DFT results

Sr2Pt3Sn (R-3m) by r2SCAN → energy above hull 55 meV/atom, cohesive energy 4.87 eV/atom, states at Fermi level 0.51 per eV per atom, unenhanced Sommerfeld coefficient 7.20 mJ/(mol K²), density 11.36 g/cm³, formation energy with spin-orbit coupling -0.849 eV/atom
YCuS₂ (P2₁2₁2₁, #19) by r2SCAN → vibrational entropy (50 K) 14.8 J/(mol K), vibrational entropy (100 K) 45.2 J/(mol K), vibrational entropy (200 K) 96.4 J/(mol K), vibrational entropy (298 K) 132.0 J/(mol K), vibrational entropy (600 K) 198.8 J/(mol K), vibrational entropy (1000 K) 249.2 J/(mol K)
TiSnTe₄ (Cmc2₁, #36) by PBEsol+DMFT → electronic heat capacity coefficient γ 0.876 mJ/(mol K²)
Ru₂WGa (Fm3̄m, #225) by r2SCAN → energy above hull 83 meV/atom, cohesive energy 6.00 eV/atom, states at Fermi level 0.96 per eV per atom, unenhanced Sommerfeld coefficient 9.00 mJ/(mol K²), density 13.31 g/cm³, formation energy with spin-orbit coupling -0.150 eV/atom
ZrHfNbN₃ (P3m1, #156), (0001) plane strained biaxially by -1.5% by PBEsol+DMFT → electronic heat capacity coefficient γ 5.130 mJ/(mol K²)
Mn3C2 (R-3c) by r2SCAN → energy above hull 61 meV/atom, cohesive energy 4.99 eV/atom, states at Fermi level 0.24 per eV per atom, unenhanced Sommerfeld coefficient 2.85 mJ/(mol K²), density 6.57 g/cm³
Sr₂RhPd₃Sn₄ (P4̄m2, #115) by r2SCAN → energy above hull 8 meV/atom, cohesive energy 4.16 eV/atom, states at Fermi level 0.56 per eV per atom, unenhanced Sommerfeld coefficient 13.1 mJ/(mol K²), density 7.76 g/cm³, formation energy with spin-orbit coupling -0.718 eV/atom
RaMgAs₂ (Fmm2, #42) by r²SCAN+rVV10 → energy above hull 40 meV/atom, cohesive energy 3.38 eV/atom, states at Fermi level 0.06 per eV per atom, unenhanced Sommerfeld coefficient 0.60 mJ/(mol K²), density 5.84 g/cm³, formation energy with spin-orbit coupling -0.978 eV/atom
La6Ga2Bi (Immm) by r2SCAN → energy above hull 66 meV/atom, cohesive energy 4.08 eV/atom, states at Fermi level 0.77 per eV per atom, unenhanced Sommerfeld coefficient 16.38 mJ/(mol K²), density 6.69 g/cm³, formation energy with spin-orbit coupling -0.565 eV/atom
Cs₂NaGeAs₂ (Ibam, #72) by r²SCAN+rVV10 → energy above hull 63 meV/atom, cohesive energy 2.63 eV/atom, states at Fermi level 0.27 per eV per atom, unenhanced Sommerfeld coefficient 3.84 mJ/(mol K²), density 4.51 g/cm³
BaCaGa₂Si₂ (P6₃/mmc, #194) by r2SCAN → energy above hull 5 meV/atom, cohesive energy 3.73 eV/atom, states at Fermi level 0.37 per eV per atom, unenhanced Sommerfeld coefficient 5.28 mJ/(mol K²), density 4.29 g/cm³
Na₂Cr₂TiTe₆ (C2/m, #12) by r²SCAN+rVV10 → energy above hull 34 meV/atom, cohesive energy 3.44 eV/atom, states at Fermi level 0.11 per eV per atom, unenhanced Sommerfeld coefficient 2.9 mJ/(mol K²), density 5.25 g/cm³, formation energy with spin-orbit coupling -0.736 eV/atom